DFT results

DFT (r2SCAN) run on Y5Zr [Amm2] finished: electron population outside the atomic regions per formula unit = 0.29
DFT (r2SCAN) run on Ca6Cu2Ga [Immm] finished: electron population outside the atomic regions per formula unit = 0.94
DFT (r2SCAN) run on Y2C [P63/mmc] finished: electron population outside the atomic regions per formula unit = 0.11
r2SCAN+rVV10 run on Rb5PuO4 [P-1] finished: electron population outside the atomic regions per formula unit = 0.30
DFT (r2SCAN) run on YMg11In [C2/m] finished: electron population outside the atomic regions per formula unit = 4.84
DFT (r2SCAN) run on BaSr3Zn [C2/m] finished: electron population outside the atomic regions per formula unit = 0.26
DFT (r2SCAN) run on La3Mg4Al2 [C2/m] finished: electron population outside the atomic regions per formula unit = 0.35